hexagonal AlFeMn [P63/mmc] was studied in r²SCAN+rVV10, for the best-conducting or the mean polarisation (remark: above a zero of ε1 at 4.92 eV that is too damped to count), where its first plasmon energy Ep (best-conducting or mean polarisation) equals 17.27 eV.

orthorhombic Al2NiMg [Pnma] was studied in DFT-r2SCAN, where its product of resistivity and electron mean free path along the least favourable axis equals 40.2 ×10⁻¹⁶ Ω m².

orthorhombic Ru3TiP2 [Pmc21] was studied in DFT-PBEsol, where its average volume per atom equals 13 Å³/atom.

Within r²SCAN+D3(BJ), trigonal Al2Mg2S3Te2 [P-3m1] (under 1.5 GPa) is found to have a lowest Γ-point phonon frequency excluding acoustic modes (imaginary reported as negative) of 35.75 1/cm.

Within DFT-HSE06, a C_O center in tetragonal barium molybdate (remark: further charges may be stable) is found to have a (+4/+2) CTL above the VBM of 2.74 eV, a (+4/+2) CTL below the CBM of 2.84 eV, a (+2/+1) CTL above the VBM of 3.10 eV, a (+2/+1) CTL below the CBM of 2.48 eV, a (+1/0) CTL above the VBM of 3.58 eV and a donor ionization energy (+1/0) of 2.00 eV.

Within r²SCAN+rVV10, triclinic C6H17NO2P2 [P-1] is found to have a Vzz(N) of -11.4 ×10²¹ V/m², a quadrupole asymmetry parameter for nitrogen of 0.23, an absolute value of the nuclear quadrupole coupling constant of nitrogen of 5.64 MHz and a N NQR frequency ν_NQR (highest line) of 4.55 MHz.

rhombohedral ZnRhNiBa [R3m] was studied in DFT-r2SCAN, where its imaginary part of the interband dielectric function at 0.5 eV equals 37, its imaginary part of the interband dielectric function at 0.75 eV equals 20, its imaginary part of the interband dielectric function at 1 eV equals 20, its imaginary part of the interband dielectric function at 1.25 eV equals 17, its imaginary part of the interband dielectric function at 1.5 eV equals 17 and its imaginary part of the interband dielectric function at 2 eV equals 15.

Within DFT-r2SCAN, orthorhombic MgBa6Si2 [Immm] is found to have an average volume per atom of 45 Å³/atom.